We ran HSE06+D3 on thiourea (thiocarbamide) (Pnma) (remark: doubtful) and found that its direction-averaged hole mass mh (harmonic mean) is 1.312 m_0.